Computed values

| crystal | space group | system | functional | computed band gap [eV] | experiment |
|---|---|---|---|---|---|
| AgCd2GaTe4 | I-42m | - | GW (G0W0@r²SCAN) | 1.63 | - |
| monoclinic FeH2O7P2 | C2/c, No. 15 | - | HSE | 4.33 | - |
| rock salt NTi | - | +0.5% (001) biaxial strain | HSE | 0.00 | unstrained NTi (rock-salt (B1), Fm-3m): band gap = 0 eV (a metal, no gap) |
| monoclinic AgAsAuCs4P | Cm, No. 8 | - | MS1 | 1.21 | - |